Calculated properties

* Cu$_{2}$Ga$_{2}$TeSe$_{3}$ in C2, no. 5: HSE06 with spin–orbit coupling intrinsic thermopower at 900 K -462 μV K⁻¹
* In$_{2}$SnTe$_{4}$ in I$\bar{4}$, no. 82: r²SCAN with spin–orbit coupling (remark: The undoped crystal's own electrons and holes change the coefficient by 10 μV/K or more up to 10¹⁹ per cm³ at 600 K and up to 10¹⁹ at 900 K, and the second set's often at heavier doping and lower temperature too. Those values, of which some even have their sign reversed, hang on the gap, and on giving electrons and holes the same relaxation time. r2SCAN usually makes a gap too narrow. HSE06 gives these bands a gap of 0.66 eV) intrinsic thermopower at 300 K -107 μV K⁻¹, intrinsic thermopower at 600 K -44 μV K⁻¹, intrinsic thermopower at 900 K -31 μV K⁻¹